According to GGA-PBEsol, GeSn5C2 [Pm] has a computed band gap of 0.00 eV.

According to vdW-DF-cx, Ba$_3$Bi$_2$Te$_2$S$_4$ [R$\bar{3}$m] has a density of 5.82 g/cm³ and an energy above competing phases of 25 meV/atom.

At the r2SCAN+D3(BJ)-ATM level, C24H16S2 [P21/c] (at 1 GPa) shows a mean electron effective mass of 1.93 electron masses.

At the HSE level, Ba$_3$TaP$_3$O [Pnma] shows a computed band gap of 1.75 eV.

At the r²SCAN level, potassium neodymium tetraphosphate [P2$_1$] shows a bulk over shear modulus of 1.33, a longitudinal sound speed of 5.39 km/s, a transverse sound speed of 3.31 km/s, a mean sound speed of 3.65 km/s, a Debye temperature of 453 K and a minimum lattice thermal conductivity of 1.2 W/(m K).

At the HISS level, CeAs$_5$ [P2$_1$/m] (pressure: 3 GPa) (remark: doubtful) shows a spin polarisation near the Fermi level of 4.59 %.

At the HSE level, C$_{21}$H$_{16}$O$_2$S [P1] shows a computed least direct gap of 4.01 eV and a computed band gap with spin-orbit coupling of 4.01 eV.

According to HSE, SnGe$_2$Se$_3$ [P2$_1$/m] has a computed least direct gap of 0.52 eV, a computed band gap with spin-orbit coupling of 0.43 eV and a computed least direct gap with spin-orbit coupling of 0.50 eV.

At the r2SCAN+U+rVV10 level, KMnBr$_3$ [Pnma] shows a mean phonon frequency (K) of 104 cm-1, a mean phonon frequency (Mn) of 140 cm-1 and a mean phonon frequency (Br) of 100 cm-1.

At the r²SCAN level, a (1 0 1)-oriented surface of LaRu$_2$Ge$_2$ [I4/mmm] (terminated by half a plane of La over Ru) shows a surface energy of 1.93 J/m².

According to rSCAN, the (010) surface of Mg2Cd2HgS5 [Cm] (4.1 Å film) has a surface electron affinity of 3.69 eV.

According to r2SCAN+rVV10, C$_4$H$_4$N$_6$O$_4$ [P2$_1$/c] has a hole mass (normal to the bc plane) of 2.9 m_e, a hole mass (along b) of 3.2 m_e and a hole mass (along c) of 3.6 m_e.

At the optB86b-vdW level, GeBi$_2$S$_4$ [R$\bar{3}$m] (remark: doubtful: it includes the strain energy of another functional's geometry) shows a formation energy of -0.47 eV per atom.

At the r2SCAN+rVV10 level, TcCCl$_7$ [P$\bar{1}$] shows a net magnetic moment of 0.00 μB per atom.

At the GGA-PBEsol level, YPdP [P63/mmc] (+3% biaxial strain in the (0001) plane, other dimensions held) shows an energy relative to the unstrained cell of 33.52 meV/atom and a mean in-plane stress, positive in tension of 9.030 GPa.

According to r²SCAN, RuPt2 [C2/m] has a density of states within about 0.4 eV of the Fermi level of 1.270 states/eV per atom.